Computed values

Crystal, Symmetry, Functional, Absorption cross section per unit volume of a small sphere in water from 400 to 700 nm [μm²/μm³], Absorption cross section per unit volume of a small sphere in water from 700 to 1350 nm [μm²/μm³]
Pd₂InSn₂, Pmmn, r²SCAN, 16, 4.2
Sr₃In₂Sn₄, C2/m, r²SCAN, 11, 3.4
LaRhGa₅, P4/mmm, r²SCAN, 15, 4.7
Rh₄SnSb, Cmcm, r²SCAN, 15, 3.6